First-principles data

PtPd2Cu (Cmmm)
functional: MS-PBEl
volume of the unit cell (Z = 2): 112.0 Å³

Zr6Ti2Re (R-3)
functional: DFT-r2SCAN
volume of the unit cell (hexagonal axes): 569.2 Å³
number of atoms in the cell: 27

Ga3AlP3Sb (R3m)
functional: DFT-PBEsol
volume of the unit cell (hexagonal axes, 24 atoms): 532.6 Å³

K3Mn10Ge2As5 (P4mm)
functional: DFT-r2SCAN
volume of the unit cell: 428.8 Å³
number of formula units Z: 1
volume per atom: 21.44 Å³

Fe2Al3 (P-3m1)
functional: DFT-r2SCAN
remark: not the ground state
volume of the unit cell (5 atoms): 73.31 Å³
volume per atom: 14.66 Å³

Pb2Zr2N3F3 (Pmmm)
functional: PET-OMat-S (machine-learned potential)
volume of the unit cell: 154.3 Å³
number of atoms in the cell: 10

CdZn2WAs4 (I-42m)
functional: HISS
volume of the unit cell (Z = 2): 383.5 Å³

Ag2ICl (P4/mmm)
functional: vdW-DF3-opt2
volume of the unit cell: 99.06 Å³
number of formula units Z: 1

GaAlB2N4 (Cm)
functional: PET-OMAD-S+D3(BJ) (machine-learned potential)
volume of the unit cell (16 atoms): 130.3 Å³

MgZr4N6 (C2/c)
functional: DFT-r2SCAN
volume of the unit cell (44 atoms): 565.8 Å³

LiScRhSb (F-43m)
functional: mBEEF
volume of the unit cell: 259.7 Å³
number of atoms in the cell: 16

monoclinic Ag2CO3
functional: SevenNet-0 (machine-learned potential)
volume of the unit cell (12 atoms): 162.4 Å³

PbTiO3 (P21/m)
functional: DFT-PBEsol
volume of the unit cell (10 atoms): 151.7 Å³

HfTi2Ru (P4/mmm)
functional: PET-OMat-S (machine-learned potential)
volume of the unit cell (Z = 1): 68.18 Å³
volume per atom: 17.05 Å³

LaPt4Ag (P-6m2)
functional: DFT-r2SCAN
volume of the unit cell (Z = 1): 114.1 Å³
volume per atom: 19.02 Å³

WAlN2 (P3m1)
functional: MACE-MPA-0 (machine-learned potential)
volume of the unit cell: 44.57 Å³
number of atoms in the cell: 4